Calculated properties

cubic CaTiO3 [Pm-3m] by r²SCAN => cell volume V 57.15 Å³, number of formula units Z 1, volume per atom 11.43 Å³
Fe₄CoIr₃ [No. 123] by r²SCAN => cell volume V 103.8 Å³, number of atoms in the cell 8
Cs2HfClBr5 [I4mm] by vdW-DF-cx => cell volume V (Z = 2) 605.6 Å³, volume per atom 33.65 Å³
Gd₂MoO₅ [No. 12] by GGA-PBE => cell volume V 446.7 Å³, number of formula units Z 4